{"formula": "InAlSb2", "sg": "I-42d, No. 122", "case": "Sb on the In site (Sb_In), in the growth that favours it most", "xc": "r2SCAN+rVV10 with HSE06 band edges", "remark": "further charges may be stable", "defect formation energy of the +2 charge state for E_F at the valence band edge [eV]": 0.49, "defect formation energy of the +1 charge state for E_F at the valence band edge [eV]": 0.74, "defect formation energy of the 0 charge state for E_F at the valence band edge [eV]": 1.40}
{"formula": "CuWO4 (copper tungstate)", "sg": "P21/c, No. 14", "xc": "r2SCAN+U", "minimum W–O interatomic distance [Å]": 1.83, "minimum Cu–O interatomic distance [Å]": 1.88}
{"formula": "C3HO6Tb", "sg": "Pnma, No. 62", "xc": "r2SCAN+rVV10", "ρ_calc [g/cm³]": 4.04}
{"formula": "Y2PtGa2", "sg": "C2/m, No. 12", "xc": "r2SCAN meta-GGA", "real part of the dielectric constant at a wavelength of 633 nm": -4.2, "absorptive part ε_2 of the complex permittivity for 633 nm light": 15}
{"formula": "MgCdTe2", "sg": "P-4m2, No. 115", "case": "electrons", "xc": "HSE06 with spin–orbit coupling", "peak relaxation-time-normalized power factor at 600 K with S at least 100 μV K⁻¹ in absolute value [×10¹⁰ W/(m K² s)]": 4.2, "peak relaxation-time-normalized power factor at 900 K with S at least 100 μV K⁻¹ in absolute value [×10¹⁰ W/(m K² s)]": 8.7}
{"formula": "CoCrS2", "sg": "P-4m2", "case": "at 600 K", "xc": "r2SCAN+rVV10", "phonon frequency below which 50% of the heat is carried [1/cm]": 55, "phonon frequency below which 90% of the heat is carried [1/cm]": 132}
{"formula": "RbLuGeS3", "sg": "P21/m", "xc": "r2SCAN+rVV10", "minimum Ge–S interatomic distance [Å]": 2.31, "minimum Lu–S interatomic distance [Å]": 2.63, "minimum Rb–S interatomic distance [Å]": 3.31}
{"formula": "GeWO5", "sg": "P212121", "xc": "r2SCAN+rVV10", "ρ_calc [g/cm³]": 5.35, "E_hull (compound itself excluded from the hull) [meV atom⁻¹]": 116, "E_coh [eV/atom]": 5.85}
{"formula": "C6H14Mn2N2O10P2", "sg": "P21/c, No. 14", "xc": "r2SCAN+rVV10", "Néel temperature T_N [K]": 12, "mean-field ordering temperature [K]": 39, "paramagnetic Curie temperature θ_p [K]": -50, "bandwidth of the spin-wave dispersion [meV]": 3.1, "maximum magnon velocity [km/s]": 1.4, "velocity of the slowest spin waves [km/s]": 0.72}
{"formula": "TiAu4Al", "sg": "Cmmm, No. 65", "xc": "r2SCAN meta-GGA", "volume-normalised absorption cross-section of a small spherical particle in water over 400–700 nm [μm²/μm³]": 11, "volume-normalised absorption cross-section of a small spherical particle in water over 700–1350 nm [μm²/μm³]": 3.6}
{"formula": "Tl2Cr2AsS6", "sg": "C2/m, No. 12", "xc": "r2SCAN with spin–orbit coupling", "magnetocrystalline anisotropy coefficient [MJ/m³]": 0.0066, "E_MAE [meV per magnetic atom]": 0.0051}
{"formula": "Sc8As4S3", "sg": "C2/m, No. 12", "case": "(010) face, terminated by Sc4As2S2 over Sc4As2S", "xc": "r2SCAN meta-GGA", "work function [eV]": 3.45}
{"formula": "Fe2CoSn", "sg": "F-43m", "xc": "revTPSS", "average DOS within approximately ±0.2 eV of the Fermi level [states/eV per atom]": 0.682, "⟨v_F⟩ [10⁵ m/s]": 3.327, "spin polarization near E_F [%]": -25.88, "largest atomic spin magnetic moment [μ_B]": 2.697}
{"formula": "FeCo4Zn2Sn", "sg": "P4/mmm, No. 123", "xc": "DFT-LDA", "C13 [GPa]": 191.0, "C33 [GPa]": 243.0, "C44 [GPa]": 138.4, "largest atomic spin magnetic moment [μ_B]": 2.661, "magnetocrystalline anisotropy energy (positive for an easy axis) [meV atom⁻¹]": -0.022, "magnetocrystalline anisotropy constant K (K > 0 for an easy axis) [MJ/m³]": -0.305}
{"formula": "KSi2N3", "sg": "Cmc21, No. 36", "xc": "r2SCAN meta-GGA", "formation energy [eV/atom]": -1.11}
{"formula": "ScRu6As4", "sg": "P-6m2, No. 187", "xc": "r2SCAN meta-GGA", "number of electrons in occupied 4p states per As atom": 3.4, "As 4p-band center vs. E_F (occupied states) [eV]": -4.92}